DFT-LDA predicts that InGa3Sb3As (P3m1, #156) has a cell volume V (8 atoms) of 222.6 Å³ and a volume per atom of 27.82 Å³.
PET-OMat-S (machine-learned potential) gives MnVO4 (Cmmm, #65) a volume of the conventional unit cell of 120.5 Å³ and a number of atoms in the cell of 12.
PET-OMAD-S (machine-learned potential) gives Pt2GeSi (Pmc21, #26) a volume of the conventional unit cell (8 atoms) of 124.1 Å³.
r2SCAN meta-GGA gives Zn2HfSiO6 (R3, #146) a volume of the unit cell (hexagonal axes, Z = 3) of 298.6 Å³ and a volume per atom of 9.953 Å³.
DFT (PBEsol) predicts that Ta3Ru (Fm-3m, #225) has a unit cell volume of 261.2 Å³, a number of atoms in the cell of 16 and a volume per atom of 16.32 Å³.
HSE06 hybrid DFT gives Al4Co5 (I4/mmm) a cell volume (18 atoms) of 224.5 Å³.
r2SCAN meta-GGA gives Ag4RhF7 (C2/m, #12) a unit cell volume (24 atoms) of 336.5 Å³.
DFT (PBEsol) predicts that Ta3Se4 (P63/m) has a unit cell volume (Z = 2) of 295.1 Å³ and a volume per atom of 21.08 Å³.